r²SCAN predicts that CaAl2C2 (space group P-3m1) has a shear modulus μ of 117 GPa and an elastic modulus (E) of 271 GPa.
r²SCAN gives tetragonal intermetallic Ti₂FeGa₂ (space group No. 141) a shear modulus μ of 83.8 GPa, an elastic modulus (E) of 201 GPa, a Poisson ratio (ν) of 0.20, a calculated density of 6.36 g/cm³, a hydrostatic bulk modulus of 112 GPa and a universal anisotropy index (5G_V/G_R + K_V/K_R − 6) of 0.07.
r²SCAN+rVV10 gives tetragonal AlBe₃Hg₃CuTe₈ (space group No. 81) a shear modulus μ of 25 GPa and an elastic modulus (E) of 65 GPa.
r²SCAN predicts that orthorhombic intermetallic Y₃Pd₂Zn₉ (space group No. 71) has a shear modulus μ of 40.0 GPa, an elastic modulus (E) of 105 GPa, a Poisson ratio (ν) of 0.32, a calculated density of 7.27 g/cm³, a hydrostatic bulk modulus of 94.7 GPa and a universal anisotropy index (5G_V/G_R + K_V/K_R − 6) of 0.22.